First-principles data

## CaCSbF in Pm
r²SCAN results
unit cell volume: 1219 Å³
number of formula units Z: 16

## HoCrBr6 in C2
r2SCAN+U+rVV10 results
cell volume: 481.8 Å³
number of atoms in the cell: 16

## IrCu3Al8 in C222
r²SCAN results
unit cell volume (24 atoms): 354.1 Å³

## CdCN2 (cadmium carbodiimide) in P6_3/mmc
PET-OMat-S (machine-learned potential) results
unit cell volume: 109.8 Å³
number of formula units Z: 2

## LiNaNb2Se6 in Pmm2
GGA-PBEsol results
unit cell volume (10 atoms): 270.9 Å³
volume per atom: 27.09 Å³

## SnH4 (tin(IV) hydride) in C2/c
r2SCAN+D3(BJ) results
remark: doubtful: two programs disagree under rVV10
conventional cell volume: 301.6 Å³
number of atoms in the cell: 20

## HfTaV2S8 in P2/m
r2SCAN+D3(BJ) results
unit cell volume: 232.7 Å³
number of atoms in the cell: 12
volume per atom: 19.39 Å³

## AgLi2InF6 in R3
GGA-PBEsol results
volume of the conventional unit cell (hexagonal axes, 30 atoms): 362.7 Å³

## 4H-germanium
GGA-PBEsol results
cell volume V: 187.7 Å³
number of atoms in the cell: 8

## ordered Ge0.5Si0.5O2 in C2
LDA results
cell volume: 340.1 Å³
number of atoms in the cell: 24

## Pb2CGe in P-4m2
r²SCAN results
unit-cell volume: 100.0 Å³
number of atoms in the cell: 4

## Ga2As2HBr in R3m
r2SCAN+rVV10 results
cell volume (hexagonal axes, 18 atoms): 400.7 Å³
volume per atom: 22.26 Å³

## fcc nickel
GGA-PBEsol results
volume of the unit cell: 41.73 Å³
number of atoms in the cell: 4

## Al4SeS3 in Pm
r²SCAN results
cell volume V: 191.6 Å³
number of formula units Z: 1

## PbHgS in P2_1/m
r2SCAN+rVV10 results
conventional cell volume (6 atoms): 173.0 Å³
volume per atom: 28.83 Å³

## TiGe2O6 in C2
GGA-PBEsol results
unit-cell volume (Z = 2): 274.3 Å³

## Mg3Au in P-3c1
EAM (force field) results
unit cell volume: 529.5 Å³
number of atoms in the cell: 24

## wurtzite gallium monophosphide
GGA-PBEsol results
unit cell volume: 82.46 Å³
number of atoms in the cell: 4

## InSbSeS2 in R3m
r2SCAN+rVV10 results
unit cell volume (hexagonal axes, 15 atoms): 365.2 Å³

## DyTl in Pm-3m
r²SCAN results
cell volume V (Z = 1): 53.50 Å³
volume per atom: 26.75 Å³

## TaRh3 in R-3m
r2SCAN+SOC results
cell volume V (hexagonal axes): 519.3 Å³
number of atoms in the cell: 36
volume per atom: 14.43 Å³

## Nd4InSe3 in I4/mmm
r²SCAN results
cell volume: 451.4 Å³
number of atoms in the cell: 16

## Y2GeO5 (yttrium oxyorthogermanate) in C2/c
PET-OMAD-S (machine-learned potential) results
unit cell volume (Z = 8): 891.2 Å³

## InPO4 (indium orthophosphate) in P6_222
r²SCAN results
cell volume V (Z = 3): 327.1 Å³